Formula, Space group, Case, Functional, Remark, Result
Ba2CdBi2, Cmc21, -, PET-OMat-S (machine-learned potential), -, lowest zone-center optical phonon frequency (negative if imaginary) 36.25 cm⁻¹
W4Si3Ge5, Imm2, P = 10 GPa, r2SCAN, -, lowest zone-center optical phonon frequency (negative if imaginary) 136.2 cm⁻¹
Sr2ScSbO6, I4/m, ε_biax = -0.8% in the (110) plane, r2SCAN, -, lowest zone-center optical phonon frequency (negative if imaginary) -63.82 cm⁻¹; mean electronic dielectric constant ε_∞ 3.886; n_∞ (orientational average) 1.971
BeZn3S2Se2, Amm2, -, PET-OMAD-S (machine-learned potential), -, lowest zone-center optical phonon frequency (negative if imaginary) 59.16 cm⁻¹; direction-averaged lattice contribution to the thermal conductivity at room temperature 13.09 W/mK; lattice thermal conductivity (κ_xx + κ_yy + κ_zz)/3 at room temperature with one isotope per element 13.79 W/mK
TiSnPtS6, R3, ε_biax = +1.2% in the (0001) plane, SevenNet-0+D3(BJ) (machine-learned potential), doubtful: it relaxed to a cell whose proportions differ from the given one's by over 8%, lowest zone-center optical phonon frequency (negative if imaginary) 57.66 cm⁻¹
AlGaV2O8, C2/m, -, r2SCAN, -, lowest zone-center optical phonon frequency (negative if imaginary) 179.0 cm⁻¹
CsNaAg2Se2, P-3m1, -, PET-MAD-S 1.6 (machine-learned potential), -, lowest zone-center optical phonon frequency (negative if imaginary) 45.12 cm⁻¹
Sc2ZrPd3, P4/mmm, -, MACE-MPA-0 (machine-learned potential), -, lowest zone-center optical phonon frequency (negative if imaginary) 61.90 cm⁻¹
MgPd2Ag, P4/mmm, -, PBEsol, -, lowest zone-center optical phonon frequency (negative if imaginary) 123.0 cm⁻¹
Rb2PdF3Cl, Amm2, -, PBEsol, -, lowest zone-center optical phonon frequency (negative if imaginary) 66.77 cm⁻¹; mean electronic dielectric constant ε_∞ 2.549; n_∞ (orientational average) 1.597
MoPt2, Immm, ε_biax = -1.6% in the (100) plane, HISS, -, lowest zone-center optical phonon frequency (negative if imaginary) 122.6 cm⁻¹
Ti2ZnN MAX phase, -, ε_biax = +2% in the (0001) plane, HISS, -, lowest zone-center optical phonon frequency (negative if imaginary) 88.13 cm⁻¹